DFT results

Formula & Space group & System & Functional & Remark & Surface ionization energy [eV] \\
\hline
InAgSiS$_4$ (1 0 0) surface & I$\bar{4}$ & - & r2SCAN+rVV10 & - & 6.6 \\
monticellite (CaMgSiO4) & Pnma & (100) surface, ending in Ca over 2 O, from the bulk band edges & HSE06 hybrid DFT & - & 4.9 \\
dinickel orthosilicate spinel (1 1 0) surface & - & terminated by a half-occupied layer of NiO$_2$, with NiSiO$_2$ beneath, from the bulk band edges & r2SCAN+U & - & 7.5 \\
ZnBa$_3$ON$_2$ (0 0 1) surface & P4/mmm & BaO-terminated, with Ba beneath, from the bulk band edges & r2SCAN meta-GGA & The ionisation energy lies outside the usual range, so it may be wrong & 2.0 \\
In$_3$Rb$_2$ (1 1 0) surface & I4/mmm & Rb-terminated, with In beneath, from the bulk band edges & r2SCAN meta-GGA & - & 2.2 \\
ordered Hg$_{0.25}$Zn$_{0.75}$Te (0 1 0) surface & Pmn2$_1$ & HgZnTe-terminated, with Te beneath, from the bulk band edges & HSE06 hybrid DFT & - & 5.5 \\
SnCdTl$_2$Te$_4$ (1 0 0) surface & I$\bar{4}$2m & terminated by 2 Te, with Tl$_2$CdSn beneath, from the bulk band edges & HSE06 hybrid DFT & - & 5.4 \\
MgBaAsF (1 0 0) surface & P4/nmm & slab thickness = 8.7 Å & HSE06 hybrid DFT & - & 4.0 \\
PbMgSe$_2$ (11$\bar{2}$0) surface & R3m & slab thickness = 6.0 Å & DFT (PBEsol) & - & 5.1 \\
BiAl2S4(100) & P4/nnc & 2 S termination above BiAl2, from the bulk band edges & r2SCAN meta-GGA & - & 6.9 \\
VCr$_3$AlS$_8$ (12$\bar{3}$2) surface & R3m & terminated by CrS$_2$ (out of CrVS$_4$), with CrS$_2$ (out of Cr$_2$S$_3$) and Al beneath, from the bulk band edges & r2SCAN meta-GGA & - & 5.9 \\
Y$_4$GeO$_8$ (1 0 0) surface & Pnma & terminated by 2 O, with Y and Ge beneath, from the bulk band edges & r2SCAN meta-GGA & - & 6.0 \\
orthorhombic Sr2Si & Pnma & (101) surface, ending in Sr over Si, from the bulk band edges & HSE06 hybrid DFT & - & 2.8 \\
Re$_6$Ba$_2$S$_{11}$ (10$\bar{1}$4) surface & R$\bar{3}$c & S-terminated, with S, Re and S beneath, from the bulk band edges & r2SCAN meta-GGA & - & 4.5 \\
K2MnF4 & I4/mmm & (001) surface, ending in F over K, from the bulk band edges & r2SCAN+U & - & 4.2 \\
K2Ni(H2P2O7)2·2H2O & P-1 & (100) surface, ending in H (out of HO) over O (out of HO) and K, from the bulk band edges & r2SCAN+U & - & 6.7 \\